Calculated properties

r2SCAN with HSE06 band edges predicts that Va_In in double perovskite Ba₂InNbO₆ has a unpaired electrons (charge +3) of 0.00, a unpaired electrons (charge +2) of 1, a unpaired electrons (charge +1) of 0.00 and a unpaired electrons (charge -3) of 0.00.
r2SCAN+rVV10 gives Rb2Li2TiS4 (P42/mcm) a calculated least direct gap of 2.61 eV.